H₂BPO₅ (space group #1)
functional: r²SCAN+rVV10
heat of formation: -2.03 eV atom⁻¹

PaSr₂Na₃S₆ (space group #12)
functional: r²SCAN+rVV10
heat of formation: -1.96 eV atom⁻¹